Calculated properties

| formula | symmetry | functional | result |
|---|---|---|---|
| orthorhombic O8SnTi3 | Immm | HSE06 | unit-cell volume (Z = 2) 257.8 Å³; volume per atom 10.74 Å³ |
| Al4NP2As | P-4m2 | BEEF-vdW | unit-cell volume (8 atoms) 146.2 Å³ |
| triclinic Fe3O6Ti | P1 | r²SCAN+U | unit-cell volume (20 atoms) 207.0 Å³ |
| chalcopyrite zinc silicon nitride | - | r2SCAN | unit-cell volume (16 atoms) 163.8 Å³ |
| tetragonal AuMn2RuSb2 | P-4m2 | mBEEF | unit-cell volume 118.8 Å³; number of formula units Z 1 |
| rhombohedral As3BaCd4 | R-3m | r2SCAN | unit-cell volume (hexagonal axes) 637.7 Å³; number of atoms in the cell 24; volume per atom 26.57 Å³ |
| rhombohedral Cu2GeNi2Zn3 | R-3m | r²SCAN+rVV10 | unit-cell volume (hexagonal axes) 287.8 Å³; number of atoms in the cell 24; volume per atom 11.99 Å³ |
| rhombohedral In2NbS2 | R3m | r2SCAN | unit-cell volume (hexagonal axes) 333.4 Å³; number of formula units Z 3 |
| In5GaSb5As | P3m1 | PET-OMAD-S+D3(BJ) (machine-learned potential) | unit-cell volume 376.4 Å³; number of formula units Z 1; volume per atom 31.37 Å³ |
| tetragonal AgCdCuSiTe4 | I-4 | r2SCAN | unit-cell volume (16 atoms) 475.0 Å³ |
| Li3B4N5 | Cm | r²SCAN+rVV10 | unit-cell volume 211.4 Å³; number of formula units Z 2 |
| Y2B3 | Cmcm | r2SCAN | unit-cell volume 289.4 Å³; number of formula units Z 4 |
| orthorhombic AlB2N3 | Imm2 | HSE06 | unit-cell volume 86.16 Å³; number of atoms in the cell 12 |
| cubic AcSrTl2 | Fm-3m | r2SCAN | unit-cell volume (16 atoms) 550.2 Å³ |
| Rb3PbNb4(PO4)8 | Cm | HSE06 | unit-cell volume 1543 Å³; number of formula units Z 2 |
| rhombohedral HfLa2O6Sr | R-3 | PBEsol | unit-cell volume (hexagonal axes, 30 atoms) 467.5 Å³ |
| monoclinic Co2F5 | Cm | r²SCAN+U | unit-cell volume 174.0 Å³; number of formula units Z 2 |
| tetragonal CaCuSb2 | P4/nmm | PBEsol | unit-cell volume 183.1 Å³; number of formula units Z 2 |
| WZ aluminum arsenide | - | SG4 | unit-cell volume (Z = 2) 90.93 Å³; volume per atom 22.73 Å³ |
| triclinic AlGaMgS2SeTe | P1 | LAK | unit-cell volume (Z = 1) 184.1 Å³; volume per atom 26.30 Å³ |
| orthorhombic O6Ti2Zr | Immm | SevenNet-l3i5+D3(BJ) (machine-learned potential) | unit-cell volume (18 atoms) 178.0 Å³ |
| Zr3Ru | P4/mmm | r2SCAN | unit-cell volume (4 atoms) 80.52 Å³ |
| orthorhombic MoNb2Se8W | Pmm2 | HSE06+D3(BJ) | unit-cell volume 234.8 Å³; number of formula units Z 1 |
| orthorhombic Cu5La2Ni4Pd | Cmmm | MACE-MPA-0 (machine-learned potential) | unit-cell volume 375.1 Å³; number of atoms in the cell 24; volume per atom 15.63 Å³ |
| orthorhombic As2MoTa | Imm2 | rSCAN | unit-cell volume 133.9 Å³; number of atoms in the cell 8 |
| tetragonal HfGeO4 (hafnium germanate) | I41/amd | r2SCAN | unit-cell volume 276.5 Å³; number of atoms in the cell 24; volume per atom 11.52 Å³ |
| triclinic FeNa4O12OsW2 | P-1 | r²SCAN+U | unit-cell volume 222.2 Å³; number of formula units Z 1 |
| monoclinic AuSe4TaTl2 | C2 | vdW-DF-cx | unit-cell volume 442.2 Å³; number of atoms in the cell 16 |
| trigonal CdCl6SbTl | P312 | PBEsol | unit-cell volume (Z = 1) 276.3 Å³ |
| rhombohedral AsCaGa2O7P | R3 | SevenNet-0+D3(BJ) (machine-learned potential) | unit-cell volume (hexagonal axes, 36 atoms) 538.8 Å³ |
| cubic CdIn4MnO8 | F-43m | r²SCANh | unit-cell volume (56 atoms) 752.1 Å³ |
| rhombohedral PbSe3TeZn3 | R3m | PBEsol+D3(BJ) | unit-cell volume (hexagonal axes) 627.6 Å³; number of atoms in the cell 24; volume per atom 26.15 Å³ |